compound	space group	theory	remark	result
CeNb3O9	Ima2	DFT (r2SCAN)	-	volume of the unit cell 727.5 Å³; number of atoms in the cell 52; volume per atom 13.99 Å³
Ag4C2OS5	P1	DFT (PBEsol)	-	unit cell volume (12 atoms) 233.4 Å³; volume per atom 19.45 Å³
Ge3NiV12	Pmmm	DFT (r2SCAN)	-	cell volume V 209.8 Å³; number of atoms in the cell 16; volume per atom 13.11 Å³
GaP	R-3m	GFN1-xTB (tight binding)	-	unit-cell volume (hexagonal axes) 282.6 Å³; number of formula units Z 6
rock-salt NV	Fm-3m	DFT (PBEsol)	-	cell volume V (Z = 4) 67.73 Å³
PdSe2	Pa-3	DFT (PBEsol)	-	unit-cell volume (Z = 4) 232.9 Å³
Ag2BaS2	I4/mmm	DFT (PBE)	-	volume of the conventional unit cell (10 atoms) 233.7 Å³
Al2K2S3Te	C2	hybrid DFT (HSE06)	-	unit cell volume 453.1 Å³; number of formula units Z 2; volume per atom 28.32 Å³
Ba2AlCr2F11	P32	r2SCAN+U	-	unit cell volume 673.4 Å³; number of formula units Z 3
FeO6Sr2Te	I4/m	DFT (PBEsol)	-	conventional cell volume 253.2 Å³; number of formula units Z 2; volume per atom 12.66 Å³
Ba2Ge3Si	Imm2	DFT (PBEsol)	-	unit-cell volume 320.2 Å³; number of atoms in the cell 12
AlAsGaN	P-6m2	RPBE	-	cell volume (4 atoms) 70.41 Å³
Cl6NpRb	P-31c	r2SCAN+rVV10	-	volume of the unit cell 514.2 Å³; number of formula units Z 2; volume per atom 32.14 Å³
nevskite (BiSe)	-	rev-vdW-DF2	-	unit cell volume 360.5 Å³; number of atoms in the cell 12
TbGa	Cmcm	DFT (r2SCAN)	-	conventional cell volume (8 atoms) 192.2 Å³
cubic O3SrZr	-	PET-MAD-S 1.6+D3(BJ) (machine-learned potential)	-	volume of the unit cell (Z = 1) 70.55 Å³
AlB2	P6/mmm	PET-OMAD-S (machine-learned potential)	-	volume of the conventional unit cell 25.37 Å³; number of atoms in the cell 3; volume per atom 8.455 Å³
Cu2Pt3	P-3m1	MACE-MPA-0 (machine-learned potential)	-	unit cell volume 76.82 Å³; number of atoms in the cell 5
GeMgN4Y2	I-42m	DFT (PBEsol)	-	conventional cell volume (Z = 2) 237.9 Å³; volume per atom 14.87 Å³
CaO2	Cmcm	DFT (r2SCAN)	-	unit cell volume (12 atoms) 168.7 Å³
trigonal BaSi2	-	DFT (r2SCAN)	-	cell volume V 76.67 Å³; number of atoms in the cell 3
C2Hf2Zr	R-3m	DFT (r2SCAN)	-	cell volume (hexagonal axes) 228.2 Å³; number of atoms in the cell 15; volume per atom 15.21 Å³
Ga3InSe2Te2	P3m1	PBE+D3(BJ)	-	cell volume V (8 atoms) 227.0 Å³
HfNaTe3Zr	R3m	DFT (r2SCAN)	-	unit cell volume (hexagonal axes) 470.7 Å³; number of formula units Z 3
MnO3Sn	R3c	rigid-ion Morse (force field)	-	volume of the unit cell (hexagonal axes) 354.3 Å³; number of formula units Z 6; volume per atom 11.81 Å³
rutile NbO2	P42/mnm	MACE-MPA-0 (machine-learned potential)	-	cell volume 73.36 Å³; number of formula units Z 2
N3V4	Fmmm	PET-OMat-S (machine-learned potential)	-	unit cell volume (Z = 4) 268.8 Å³
Ca3MgO4	Pmmm	hybrid DFT (HSE06)	-	unit-cell volume 102.5 Å³; number of atoms in the cell 8
Br2Cl3Cs2F	P3m1	SevenNet-l3i5+D3(BJ) (machine-learned potential)	doubtful: it relaxed to a cell whose proportions differ from the given one's by over 8%	cell volume 340.4 Å³; number of formula units Z 1; volume per atom 42.55 Å³
AgCu2Pt4Ti3	Pmmm	EAM (force field)	-	cell volume V (10 atoms) 151.2 Å³; volume per atom 15.12 Å³
Te2Zn2Zr7	Imm2	DFT (r2SCAN)	-	unit-cell volume 486.2 Å³; number of atoms in the cell 22; volume per atom 22.10 Å³
LaZrCo2Si2	P-3m1	hybrid DFT (HSE06)	-	unit cell volume 104.7 Å³; number of formula units Z 1